trigonal Al6N3As2P [P31m] | LDA | volume of the unit cell 182.3 Å³ | number of atoms in the cell 12
orthorhombic BiSn4Ga2As [Aem2] | PBEsol | unit cell volume (32 atoms) 996.7 Å³
cubic CoFe3N4 [P-43m] | PET-OMat-S (machine-learned potential) | unit cell volume 75.72 Å³ | number of atoms in the cell 8
rhombohedral SnBaO3 [R-3] | HSE06 | unit cell volume (hexagonal axes, 30 atoms) 483.3 Å³
monoclinic TaO2 [P21/c] | PBEsol | cell volume V (12 atoms) 138.2 Å³
monoclinic GaSc6YN8 [C2/m] | PBE | volume of the unit cell (32 atoms) 377.3 Å³ | volume per atom 11.79 Å³
rhombohedral InYAg2I6 [R3] | LDA | unit cell volume (hexagonal axes) 1025 Å³ | number of formula units Z 3 | volume per atom 34.15 Å³
trigonal RhTeBr [P3m1] | r²SCAN+rVV10 | conventional cell volume 75.62 Å³ | number of atoms in the cell 3 | volume per atom 25.21 Å³